[DFT (r2SCAN)] HfZr3Si4 (Pm): resistivity times mean free path along worst axis = 34.5 ×10⁻¹⁶ Ω m²
[DFT (r2SCAN)] Hf3NbCN2 (100) surface (I4mm), 4.5 Å thick layer: mean distance to the nearest neighbour = 2.193 Å, distance between the film's outermost nuclei = 2.665 Å, shortest distance between two atoms = 2.151 Å
[HSE06 + SOC] In0.6875Ga0.3125Sb–In0.9375Al0.0625Sb heterointerface on InSb(001) (remark: a layer has next to no gap): electron barrier from the first layer into the second = 0.183 eV, hole barrier from the first layer into the second = 0.105 eV, computed first layer's gap = -0.128 eV, computed second layer's gap = 0.160 eV
[r2SCAN+rVV10] glassy H21Si79 (mass density 2.302 g cm⁻³) (remark: a learned potential made the glass): Young's modulus = 104.570 GPa, mean bond length = 2.327 Å, formation energy = 0.243 eV/atom, pressure = 4.473 GPa
[DFT (r2SCAN)] Cr2Zn (P-3m1): volume = 13.5 Å³ per atom
[DFT (r2SCAN)] Co4AgGa5 (P4/mmm): unscreened plasma energy of free electrons = 4.39 eV, least unscreened plasma energy over polarisations = 2.86 eV, lowest plasmon = 16.44 eV, plasmonic quality −ε1/ε2 at 633 nm = 0.03, sunlight absorbed by an opaque piece = 45 %, daylight through a 10 nm film = 30 %
[r2SCAN+rVV10] Ba3SiS5 (I4/mcm), T = 300 K: cubic forces at classical thermal displacements percent of harmonic = 19, four phonon percent of heat carrying phonons scattering = 16, tunnelling percent of conductivity = 21
[r2SCAN+rVV10] film of Ar(110) on MgTe2O5(001): work of separation = 0.137 J/m², shortest distance across = 3.36 Å, interface dipole = -0.0246 eV
[hybrid DFT (HSE06)] TaTi3 (I4/mmm) (remark: doubtful: it includes the strain energy of another functional's geometry): formation energy = 0.11 eV per atom
[DFT (r2SCAN)] Hf2GaN (10-14) surface (R-3m), top layer Hf, then GaN: work function = 3.83 eV
[r2SCAN+rVV10 with HSE06 band edges] MgCd3S4 (P-43m), nitrogen incorporated on the sulfur sublattice, growth conditions giving the lowest defect formation energy: formation energy with Fermi level in mid gap = 2.82 eV
[MS2] Pb2CdSnS4 (P2/m) (remark: doubtful: it includes the strain energy of another functional's geometry): formation energy = -0.48 eV per atom
[DFT (r2SCAN)] Cs2BeO2 (P2_1/c): formation energy = -1.96 eV per atom
[DFT (r2SCAN)] AgSn (P2_1/m): interband ε2 (3 eV) = 10, interband ε2 (5 eV) = 3.5
[PET-OMat-S (machine-learned potential)] CsRbCaCl4 (I4mm): formation energy = -2.34 eV per atom
[DFT (r2SCAN)] Ba2Mg3Ag (R-3m): mean Bader charge (Ba) = 0.96 e, mean Bader charge (Mg) = -0.13 e, mean Bader charge (Ag) = -1.55 e
[DFT (r2SCAN)] SrIr2Ga3 (Cmcm): bulk modulus = 112 GPa
[r2SCAN+rVV10] Ba2MnSnTe5 (Cmc21): magnetic moment = 0.00 μB per atom
[DFT (r2SCAN)] HfTiO4 (P2_12_12): computed least direct gap with spin-orbit coupling = 3.10 eV
[r2SCAN+DMFT at 600 K with a fixed double counting, paramagnetic] Ti4Ge3Si (P2_1/m): paramagnet's gap by DMFT = 0.0 eV, mass enhancement by DMFT = 1.16, electronic heat capacity coefficient γ by DMFT, per formula unit = 4.7 mJ/(mol K²), largest instantaneous local moment along one axis by DMFT = 1.61 μB, paramagnet's largest lasting local moment along one axis by DMFT = 0.08 μB
[HSE06+D3] TlCdO(OH)2F (P2_1): volume = 11.2 Å³ per atom
[v2-sregTM] Li2B2STe2Se (C2): electron effective mass = 0.43 electron masses
[DFT (r2SCAN)] HfTi3N4 (Cmmm): bulk modulus = 285 GPa
[DFT (r2SCAN)] Rb6Si2O7 (P21/c), at 300 K: frequency below which heat is carried (50%) = 32 cm-1, frequency below which heat is carried (90%) = 170 cm-1
[hybrid DFT (HSE06)] CuGaI4 (I-4), under an applied pressure of 0.5 GPa: change in volume = -6.940 %
[DFT (r2SCAN)] ZnTiO3 (Cmc2_1): energy above hull = 69 meV/atom, cohesive energy = 5.53 eV/atom, density = 5.08 g/cm³; vs experimental value: ZnTiO3 (R-3): density = 5.16 g/cm³
[DD-RSH-CAM with spin-orbit coupling] Mo2SeS3 (P63/mmc): computed excess of the least direct gap over the band gap by DD-RSH-CAM = 0.44 eV
[DFT (r2SCAN)] Ba2CaMg3F12 (R-3m): bulk over shear modulus = 2.61, longitudinal sound speed = 5.05 km/s, transverse sound speed = 2.54 km/s, mean sound speed = 2.85 km/s, Debye temperature = 354 K, minimum lattice thermal conductivity = 0.98 W/(m K)
[r2SCAN+rVV10 with HSE06 band edges] Fm-3m MgO(100) on Fm-3m HoN(100) (remark: 4f levels left out): valence offset (film less substrate) = -3.08 eV, conduction offset (film less substrate) = 2.78 eV
[r2SCAN+rVV10] LaCoSn2 (P4/nmm): largest atomic moment = 1.26 μB, magnetisation = 0.00 T, size of the spin polarisation at Fermi level = 0.00 %, lead of parallel spins over the best other order = -103 meV per magnetic atom
[hybrid DFT (HSE06)] Ta3W4Mo2 (10-10) surface (P-3m1), 7.8 Å thick layer: work function = 4.03 eV
[DFT (r2SCAN)] SrCu3O4 (Cmmm), at 300 K: lattice thermal conductivity = 6.7 W/(m K), isotopically pure lattice thermal conductivity = 6.8 W/(m K), lattice thermal conductivity in 100 nm grains = 5.0 W/(m K), lattice thermal diffusivity = 2.6 mm²/s, isochoric heat capacity = 2.58 MJ/(m³ K), heat capacity weighted anharmonic linewidth percent of frequency = 2.7